With HISS+SOC, we obtain for NbBSe (R-3m) (+1.5% uniaxial strain along [1-100], other dimensions held) a computed electronic band gap of 0.00 eV.
Calculations on Nb<sub>2</sub>Se<sub>3</sub> (P2<sub>1</sub>/m) with r2SCAN yield an Im ε<sub>inter</sub> at ħω = 3 eV of 11 and an Im ε<sub>inter</sub> at ħω = 5 eV of 12.
With r2SCAN, we obtain for chalcopyrite AgInTe<sub>2</sub> (at 1.5 GPa) a lowest zone-center optical phonon frequency (negative if imaginary) of 24.39 1/cm.
With a dielectric-dependent hybrid+SOC, we obtain for β-Al<sub>1.25</sub>In<sub>0.25</sub>Ga<sub>0.5</sub>O<sub>3</sub>/β-Ga<sub>1.75</sub>In<sub>0.25</sub>O<sub>3</sub>, strained to β-Ga<sub>2</sub>O<sub>3</sub> (001) (remark: this method failed a lab check: barrier for holes) a valence band offset (β-Al1.25In0.25Ga0.5O3 relative to β-Ga1.75In0.25O3) of -0.227 eV.